Calculated properties

rev-vdW-DF2 run on rhombohedral Tl2O (space group R-3m), ultrathin sheet, 1 ML finished: cleavage energy = 0.29 J/m²
DFT-HSE06 run on MgCdS2 (space group C2/m) finished: calculated band gap = 3.06 eV
DFT-r2SCAN run on Ta2AlC (space group R3m), on the lattice of Ta2InC (remark: without LO-TO splitting) finished: highest zone-center phonon frequency = 614 cm⁻¹
DFT-HSE06 run on orthorhombic HfTiBi (space group Pnma), (100) surface, 10.9 Å thick film (remark: doubtful: it includes the strain energy of another functional's geometry) finished: surface energy = 1.81 J/m²
r2SCAN+rVV10 run on tetragonal CsEuI3 (space group P4/mbm) finished: nearest neighbours (Eu–I) = 3.18 Å, nearest neighbours (Cs–I) = 3.89 Å
r2SCAN with hybrid band edges run on film of a-Ho0.9Zr0.1O1.55 on 4H-SiC (remark: a learned potential made the glass; this method failed a lab check: barrier for electrons; 4f levels left out) finished: electron barrier = 0.024 eV
Meep, on r2SCAN with the gap of G0W0 from r2SCAN run on tetragonal Zr2TiIr3BiSb2 (space group I-4m2), gap: G0W0, wavelength: 365, period: 100, width: 30, height: 150 finished: wire-grid extinction ratio at 365 nm = 46.1 dB, wire-grid transmittance at 365 nm = 61 %
DFT-HSE06 run on orthorhombic InSb(P2O7)2 (space group Pna21), (001) surface, terminated by 2 O, with O beneath, from the bulk band edges finished: surface electron affinity = 5.75 eV